## rhombohedral K4ZnAsP (space group R3m)
revTPSS results
unit cell volume (hexagonal axes, 21 atoms): 741.1 Å³